With DFT (PBEsol), we obtain for ScInAl2N4 (C2/m) a lowest optical phonon frequency at Γ (imaginary shown as negative) of 163.8 cm^-1, an average high-frequency dielectric constant of 7.518, a mean phonon thermal conductivity κ<sub>ph</sub> at a temperature of 300 K of 12.66 W m-1 K-1, a κ<sub>l</sub>,avg (300 K, no isotope scattering) of 12.66 W m-1 K-1 and a direction-averaged n(0) of 2.742.